| compound | space group | theory | result | experiment |
|---|---|---|---|---|
| Rb(O2)4 | C2/m, monoclinic | r²SCAN+rVV10 | energy above hull 0.0 meV/atom; cohesive energy 3.01 eV/atom; states at Fermi level 0.09 per eV per atom; unenhanced Sommerfeld coefficient 1.98 mJ/(mol K²); density 2.62 g/cm³ | - |
| MgInGa | F-43m, cubic | r2SCAN meta-GGA | energy above hull 0.0 meV/atom; cohesive energy 2.46 eV/atom; states at Fermi level 0.20 per eV per atom; unenhanced Sommerfeld coefficient 1.41 mJ/(mol K²); density 5.12 g/cm³ | - |
| Ca2LaNi2Pt7 | R-3m, rhombohedral | r2SCAN meta-GGA | energy above hull 6 meV/atom; cohesive energy 5.62 eV/atom; states at Fermi level 0.50 per eV per atom; unenhanced Sommerfeld coefficient 14.2 mJ/(mol K²); density 13.26 g/cm³; formation energy with spin-orbit coupling -0.843 eV/atom | - |
| MgAg4 | C2/m, monoclinic | r2SCAN meta-GGA | energy above hull 28 meV/atom; cohesive energy 2.71 eV/atom; states at Fermi level 0.27 per eV per atom; unenhanced Sommerfeld coefficient 3.20 mJ/(mol K²); density 8.64 g/cm³ | - |
| ScVAu4 | P4/mmm, tetragonal | r2SCAN meta-GGA | energy above hull 2 meV/atom; cohesive energy 4.25 eV/atom; states at Fermi level 0.23 per eV per atom; unenhanced Sommerfeld coefficient 3.30 mJ/(mol K²); density 13.99 g/cm³; formation energy with spin-orbit coupling -0.541 eV/atom | - |
| 4Ha-NbSe2 | - | r²SCAN+rVV10 | energy above hull 22 meV/atom; cohesive energy 5.05 eV/atom; states at Fermi level 0.59 per eV per atom; unenhanced Sommerfeld coefficient 4.17 mJ/(mol K²); density 6.27 g/cm³ | density = 6.28 g/cm³ (layered hexagonal); NbSe2 (P63/mmc): Sommerfeld coefficient = 20.49 mJ/(mol K²) |
| Ag2F3 | P4mm | r2SCAN meta-GGA | energy above hull 107 meV/atom; cohesive energy 2.83 eV/atom; states at Fermi level 0.24 per eV per atom; unenhanced Sommerfeld coefficient 2.85 mJ/(mol K²); density 5.58 g/cm³ | - |
| LaAuSi3 | I4mm, tetragonal | r2SCAN meta-GGA | energy above hull 97 meV/atom; cohesive energy 4.77 eV/atom; states at Fermi level 0.29 per eV per atom; unenhanced Sommerfeld coefficient 3.40 mJ/(mol K²); density 7.27 g/cm³; formation energy with spin-orbit coupling -0.516 eV/atom | - |
| La2Ir4CuGa3 | P-4m2 | r2SCAN meta-GGA | energy above hull 43 meV/atom; cohesive energy 5.57 eV/atom; states at Fermi level 0.41 per eV per atom; unenhanced Sommerfeld coefficient 9.7 mJ/(mol K²); density 11.78 g/cm³; formation energy with spin-orbit coupling -0.676 eV/atom | - |
| Ca3Pd2Au2 | C2/m, monoclinic | r2SCAN meta-GGA | energy above hull 109 meV/atom; cohesive energy 3.73 eV/atom; states at Fermi level 0.39 per eV per atom; unenhanced Sommerfeld coefficient 6.44 mJ/(mol K²); density 7.76 g/cm³; formation energy with spin-orbit coupling -0.681 eV/atom | - |
| Pt2ZrAl | P63/mmc, hexagonal | r2SCAN meta-GGA | energy above hull 0.0 meV/atom; cohesive energy 6.40 eV/atom; states at Fermi level 0.57 per eV per atom; unenhanced Sommerfeld coefficient 5.36 mJ/(mol K²); density 12.3 g/cm³; formation energy with spin-orbit coupling -1.226 eV/atom | - |
| LaScPd2Ge2 | P-3m1, trigonal | r2SCAN meta-GGA | energy above hull 0.0 meV/atom; cohesive energy 5.00 eV/atom; states at Fermi level 0.35 per eV per atom; unenhanced Sommerfeld coefficient 4.98 mJ/(mol K²); density 7.52 g/cm³ | - |
| Mg3Rh4Ga | R-3m, rhombohedral | r2SCAN meta-GGA | energy above hull 0.0 meV/atom; cohesive energy 4.32 eV/atom; states at Fermi level 0.39 per eV per atom; unenhanced Sommerfeld coefficient 7.36 mJ/(mol K²); density 8.04 g/cm³ | - |
| RuRh4Ga5 | P4/mmm, tetragonal | r2SCAN meta-GGA | energy above hull 14 meV/atom; cohesive energy 4.90 eV/atom; states at Fermi level 0.23 per eV per atom; unenhanced Sommerfeld coefficient 5.5 mJ/(mol K²); density 10.58 g/cm³ | - |
| NbPd5P | P4/mmm, tetragonal | r2SCAN meta-GGA | energy above hull 75 meV/atom; cohesive energy 4.76 eV/atom; states at Fermi level 0.68 per eV per atom; unenhanced Sommerfeld coefficient 11.27 mJ/(mol K²); density 10.18 g/cm³ | - |
| CePuBr4 | P2/m, monoclinic | r²SCAN+rVV10 | energy above hull 78 meV/atom; cohesive energy 4.17 eV/atom; states at Fermi level 0.33 per eV per atom; unenhanced Sommerfeld coefficient 4.68 mJ/(mol K²); density 6.08 g/cm³ | - |
| Ag2Au5Ge2 | P-1, triclinic | r2SCAN meta-GGA | energy above hull 122 meV/atom; cohesive energy 3.33 eV/atom; states at Fermi level 0.21 per eV per atom; unenhanced Sommerfeld coefficient 4.41 mJ/(mol K²); density 13.61 g/cm³; formation energy with spin-orbit coupling 0.071 eV/atom | - |
| Ti4C | R-3m, rhombohedral | r2SCAN meta-GGA | energy above hull 80 meV/atom; cohesive energy 5.64 eV/atom; states at Fermi level 0.83 per eV per atom; unenhanced Sommerfeld coefficient 9.80 mJ/(mol K²); density 4.48 g/cm³ | - |
| SrMgZnSn2 | I-4m2, tetragonal | r2SCAN meta-GGA | energy above hull 56 meV/atom; cohesive energy 2.72 eV/atom; states at Fermi level 0.27 per eV per atom; unenhanced Sommerfeld coefficient 3.20 mJ/(mol K²); density 5.23 g/cm³; formation energy with spin-orbit coupling -0.424 eV/atom | - |
| Sr2Mg3 | Fdd2 | r2SCAN meta-GGA | energy above hull 69 meV/atom; cohesive energy 1.78 eV/atom; states at Fermi level 0.78 per eV per atom; unenhanced Sommerfeld coefficient 9.15 mJ/(mol K²); density 2.33 g/cm³ | - |
| WIr2Zn | P4/mmm, tetragonal | r2SCAN meta-GGA | energy above hull 0.0 meV/atom; cohesive energy 6.26 eV/atom; states at Fermi level 0.42 per eV per atom; unenhanced Sommerfeld coefficient 4.00 mJ/(mol K²); density 18.42 g/cm³; formation energy with spin-orbit coupling -0.317 eV/atom | - |
| HfRh2Al5 | I4/mmm | r2SCAN meta-GGA | energy above hull 69 meV/atom; cohesive energy 5.18 eV/atom; states at Fermi level 0.48 per eV per atom; unenhanced Sommerfeld coefficient 9.12 mJ/(mol K²); density 7.04 g/cm³; formation energy with spin-orbit coupling -0.776 eV/atom | - |
| YCo2NiB | P4/mmm, tetragonal | r2SCAN meta-GGA | energy above hull 117 meV/atom; cohesive energy 5.15 eV/atom; states at Fermi level 0.16 per eV per atom; unenhanced Sommerfeld coefficient 1.85 mJ/(mol K²); density 7.28 g/cm³ | - |
| VIr5 | Cmmm, orthorhombic | r2SCAN meta-GGA | energy above hull 15 meV/atom; cohesive energy 7.07 eV/atom; states at Fermi level 0.57 per eV per atom; unenhanced Sommerfeld coefficient 8.10 mJ/(mol K²); density 20.07 g/cm³; formation energy with spin-orbit coupling -0.355 eV/atom | - |